Cu(NO$_3$)$_2$·6H$_2$O in P$\bar{1}$ / r2SCAN+rVV10 / cell volume: 443.3 Å³ / number of atoms in the cell: 54 / volume per atom: 8.210 Å³
TlIn$_2$NpO$_8$ in Cmmm / r²SCAN / cell volume (Z = 2): 327.8 Å³ / volume per atom: 13.66 Å³
β-As$_2$Te$_3$ in R$\bar{3}$m / SCAN+rVV10 / cell volume (hexagonal axes): 415.1 Å³ / number of atoms in the cell: 15
MgCuO2 in P-6m2 / AM05 / cell volume (4 atoms): 43.92 Å³ / volume per atom: 10.98 Å³
KCd$_2$Zn$_2$As$_2$P in R$\bar{3}$m / r²SCAN / cell volume (hexagonal axes): 570.2 Å³ / number of formula units Z: 3 / volume per atom: 23.76 Å³
Er$_2$Mn$_3$Sb$_3$O$_{14}$ in C2/m / PBE+U / cell volume: 542.5 Å³ / number of formula units Z: 2
Mg$_2$Sc$_2$Te$_5$ in Cm / r2SCAN+rVV10 / cell volume (Z = 16): 4270 Å³
YNi$_2$Si$_2$ in I4/mmm / r2SCAN+rVV10 / cell volume: 146.8 Å³ / number of atoms in the cell: 10 / volume per atom: 14.68 Å³
YbFe(PO$_4$)$_2$ in C2/m / r2SCAN+U / cell volume (24 atoms): 283.7 Å³
Cs$_2$PtAs$_2$ in Cmcm / PBE / cell volume (Z = 4): 712.2 Å³
CsRb$_2$K$_2$LiBi$_2$ in R$\bar{3}$m / rev-vdW-DF2 / cell volume (hexagonal axes): 1045 Å³ / number of formula units Z: 3
AlAsO$_4$ in I4$_1$md / PBEsol / cell volume (24 atoms): 220.5 Å³
K$_2$PtH$_5$ in P4/mmm / r2SCAN+rVV10 / cell volume (8 atoms): 122.4 Å³
BaCo$_2$Cl$_6$ in P$\bar{3}$1m / PBEsol / cell volume (Z = 1): 222.9 Å³
ordered In$_{1.5}$Al$_{0.5}$O$_3$ in R3 / r²SCAN / cell volume (hexagonal axes): 345.7 Å³ / number of atoms in the cell: 30
Cs$_4$PdPtC$_4$ in P$\bar{3}$m1 / r2SCAN+rVV10 / cell volume (Z = 1): 285.3 Å³ / volume per atom: 28.53 Å³
LaPd$_6$Si$_3$ in P4/mmm / r²SCAN / cell volume (Z = 1): 176.7 Å³ / volume per atom: 17.67 Å³
RuPtAl$_2$ in Pmmm / HSE06 / cell volume: 54.33 Å³ / number of atoms in the cell: 4 / volume per atom: 13.58 Å³
Au$_2$CuSn$_3$ in P6$_3$22 / PET-MAD-S 1.6 (machine-learned potential) / cell volume: 259.8 Å³ / number of atoms in the cell: 12
PbGeO$_3$ in Pm$\bar{3}$m / PET-OMAD-S (machine-learned potential) / cell volume (Z = 1): 56.69 Å³ / volume per atom: 11.34 Å³
Ba$_3$La$_4$O$_9$ in R3 / r²SCAN / cell volume (hexagonal axes): 947.0 Å³ / number of formula units Z: 3
La$_3$AuGa$_2$ in P4/mmm / SOGGA / cell volume (6 atoms): 150.8 Å³
MnPdSb$_6$ in C2/m / r2SCAN+rVV10 / cell volume: 842.9 Å³ / number of atoms in the cell: 32
Al2Zr2O7 in Fd-3m / MACE-MPA-0 (machine-learned potential) / cell volume (Z = 8): 999.7 Å³ / volume per atom: 11.36 Å³